Sc6AlBi2 (P-62m) / DFT-r2SCAN / Bi 6p orbital occupancy per atom: 4.1 / occupied Bi 6p band center relative to the Fermi level: -3.30 eV
PdCu4Au3 (Pmma) / DFT-r2SCAN / Fermi-level density of states: 0.27 per eV per atom
Ba$_{2}$La$_{2}$ZnW$_{2}$O$_{12}$ (R$\bar{3}$), free holes / r2SCAN + spin-orbit coupling (remark: The holes are so heavy that they may hop rather than move in bands, which the calculation assumes) / thermoelectric power (TEP) at room temperature with doping of 1e+18 per cubic centimetre: 768 uV/K / thermoelectric power (TEP) at room temperature with doping of 1e+19 per cubic centimetre: 570 uV/K / thermoelectric power (TEP) at room temperature with doping of 1e+20 per cubic centimetre: 372 uV/K / thermoelectric power (TEP) at room temperature with doping of 1e+21 per cubic centimetre: 179 uV/K
strontium titanium rhodium arsenide Sr$_{2}$TiRh$_{4}$As$_{3}$ (P$\bar{4}$m2) / DFT-r2SCAN / unscreened Drude plasma frequency ħω_p: 2.51 eV / minimum Drude plasma frequency over polarization directions: 1.87 eV / lowest plasmon frequency: 14.86 eV / solar absorptance α$_{s}$ (opaque): 50 % / light transmittance τ$_{v}$ of a 10 nm layer: 28 % / spectral width of the hyperbolic regime: 0.00 eV